## SrLaPt$_{2}$Ga$_{2}$ (space group P-3m1)
DFT-r2SCAN results
density of states N(E) averaged over approximately E$_{F}$ ± 0.2 eV: 0.588 states/eV per atom
Drude plasma energy ħω_p averaged over directions: 4.620 eV
bare in-plane plasma frequency ω$_{p}$,ab: 5.103 eV
c-axis Drude plasma frequency: 3.458 eV
product of resistivity and electron mean free path, averaged over directions: 14.26 10⁻¹⁶ Ω m²
basal-plane ρλ: 12.52 10⁻¹⁶ Ω m²

## Ag$_{4}$Al (space group Immm), at 15 GPa
LDA (VWN) results
density of states N(E) averaged over approximately E$_{F}$ ± 0.2 eV: 0.235 states/eV per atom

## TaPd$_{2}$In (space group P4/mmm)
vdW-DF-cx results
density of states N(E) averaged over approximately E$_{F}$ ± 0.2 eV: 0.739 states/eV per atom
average Fermi velocity: 3.694 10⁵ m/s

## CaNi$_{3}$In$_{2}$ (space group P6/mmm)
DFT-PBEsol results
density of states N(E) averaged over approximately E$_{F}$ ± 0.2 eV: 0.429 states/eV per atom
Hill-averaged shear modulus G$_{H}$: 55.32 GPa
aggregate Young's modulus Y (VRH): 140.3 GPa
C$_{11}$: 153.2 GPa
C$_{12}$: 52.19 GPa
C$_{13}$: 73.01 GPa

## Sr$_{3}$InAlSi$_{2}$ (space group Imm2)
HSE12 results
density of states N(E) averaged over approximately E$_{F}$ ± 0.2 eV: 0.219 states/eV per atom

## W$_{2}$IrNi (space group Pmm2), +3% uniaxial strain along [100], other dimensions held
DFT-HSE06 results
density of states N(E) averaged over approximately E$_{F}$ ± 0.2 eV: 0.486 states/eV per atom
average Fermi velocity: 5.283 10⁵ m/s
energy difference ΔE with respect to the unstrained lattice: 21.25 meV atom⁻¹
uniaxial stress (tension positive): 15.54 GPa

## Mn$_{4}$Ni$_{5}$ (space group I4/mmm), -3% biaxial strain in the (001) plane
DFT-PBEsol results
remark: not the ground state
density of states N(E) averaged over approximately E$_{F}$ ± 0.2 eV: 0.964 states/eV per atom
degree of spin polarisation around E$_{F}$: 55.65 %
largest local spin magnetic moment μ$_{spin}$: 2.768 Bohr magnetons
energy difference ΔE with respect to the unstrained lattice: 18.15 meV atom⁻¹
average in-plane stress (tensile positive): -9.191 GPa

## L12 PtNi$_{3}$, -2% biaxial strain in the (110) plane
SCAN results
density of states N(E) averaged over approximately E$_{F}$ ± 0.2 eV: 0.800 states/eV per atom
average Fermi velocity: 3.689 10⁵ m/s
degree of spin polarisation around E$_{F}$: -58.97 %
largest local spin magnetic moment μ$_{spin}$: 0.930 Bohr magnetons

## TiMoCN (space group R3m)
WC results
density of states N(E) averaged over approximately E$_{F}$ ± 0.2 eV: 0.391 states/eV per atom
average Fermi velocity: 5.266 10⁵ m/s

## TiW$_{2}$Re$_{4}$ (space group I4mm)
r2SCAN+rVV10 results
density of states N(E) averaged over approximately E$_{F}$ ± 0.2 eV: 0.732 states/eV per atom

## LuPo (space group P6$_{3}$/mmc)
DFT-HSE06 results
density of states N(E) averaged over approximately E$_{F}$ ± 0.2 eV: 0.538 states/eV per atom
Hill-averaged shear modulus G$_{H}$: 26.27 GPa
aggregate Young's modulus Y (VRH): 67.88 GPa
C$_{11}$: 86.98 GPa
C$_{12}$: 37.50 GPa
C$_{13}$: 38.02 GPa

## Pb2TiBiSe6 (space group R-3), -2% biaxial strain in the (0001) plane
DFT-PBEsol results
density of states N(E) averaged over approximately E$_{F}$ ± 0.2 eV: 0.463 states/eV per atom
energy difference ΔE with respect to the unstrained lattice: 2.638 meV atom⁻¹
average in-plane stress (tensile positive): -0.733 GPa

## CsTcF$_{6}$ (space group R-3m)
DFT-PBEsol results
density of states N(E) averaged over approximately E$_{F}$ ± 0.2 eV: 1.945 states/eV per atom

## TiCuGeSi(101) slab (space group P4/nmm), 10.0 Å film
DFT-HSE06 results
density of states N(E) averaged over approximately E$_{F}$ ± 0.2 eV: 0.423 states/eV per atom

## YbNi$_{2}$Ge$_{2}$ (space group I4/mmm), -1.5% uniaxial strain along [001]
r2SCAN+rVV10 results
density of states N(E) averaged over approximately E$_{F}$ ± 0.2 eV: 0.584 states/eV per atom
energy difference ΔE with respect to the unstrained lattice: 1.366 meV atom⁻¹
uniaxial stress (tension positive): -1.767 GPa

## CoPtSe$_{4}$ (space group P2/m), +3% uniaxial strain along [010], other dimensions held
DFT-r2SCAN results
density of states N(E) averaged over approximately E$_{F}$ ± 0.2 eV: 0.282 states/eV per atom